Compound, Symmetry, Case, Theory, Remark, Result, measured
SnSi5, #119, -, r²SCAN, -, m_e* 0.28 mₑ, -
CuInTe2, I-42d, -, PBEsol, -, lattice constant a 6.182 angstrom; length of lattice vector c 12.39 angstrom; mass density 6.079 g/cm3; nearest-neighbor distance averaged over all atoms 2.620 angstrom; distance from copper to the closest atom in its first coordination shell 2.555 angstrom; d_max from Cu to its first coordination shell 2.555 angstrom, "a = 6.16 Å (chalcopyrite, X-ray diffraction), density = 6.1 g/cm³ (chalcopyrite)"
ordered In0.5Al0.5Sb, #115, -, HSE06, -, computed E_g 1.31 eV, -
ScCuTe2, #156, uniaxially strained by -2% along [11-20], PBE, -, lattice constant a 4.238 angstrom; length of lattice vector c 6.832 angstrom; mass density 5.765 g/cm3; nearest-neighbor distance averaged over all atoms 2.661 angstrom; distance from scandium to the closest atom in its first coordination shell 2.901 angstrom; d_max from Sc to its first coordination shell 3.030 angstrom, -
Cs4BiBr3, #74, -, HSE06+D3, -, mass density 5.13 g/cm3; decomposition energy (negative if stable) 19 meV atom⁻¹, -
InAuPdSn, #156, -, PBEsol, -, heat of formation -0.37 eV/atom, -
TaZn, #227, -, r²SCAN, -, mass density 13.10 g/cm3; decomposition energy (negative if stable) 112 meV atom⁻¹; E_coh 4.75 eV/atom; density of states at the Fermi energy 0.46 per eV per atom, -
Li5CuFeCl8, #71, -, r2SCAN+U, -, mass density 2.76 g/cm3; decomposition energy (negative if stable) 54 meV atom⁻¹, -
SrGa2 (strontium digallide), #191, -, PBEsol, -, heat of formation -0.52 eV/atom, -
LiI (lithium iodide), #225, -, GW (G₀W₀@PBE), -, computed E_g 5.91 eV, band gap = 6.1 eV (NaCl structure)
hcp rhenium, #194, at 6 GPa, PBE, -, lowest q = 0 optical phonon frequency ν_opt (minus sign if imaginary) 99.03 cm-1, -
B1 scandium monoselenide, -, -, LDA, without LO-TO splitting, highest phonon wavenumber at q = 0 (without LO–TO splitting) 257 cm-1, -